{"compound": "Sr2Bi2O5", "space_group": "Pnma", "system": "on the r2SCAN structure", "method": "G0W0 from r2SCAN, plus r2SCAN's shift by spin-orbit coupling", "calculated Eg (direct) [eV]": 3.98}